Computed values

[DFT (LDA)] Sc2SiGeSe6 (space group R3, rhombohedral), biaxially strained by -1.5% in the (0001) plane: energy relative to the unstrained structure = 4.034 meV atom⁻¹, average in-plane normal stress (+ tensile, − compressive) = -1.860 GPa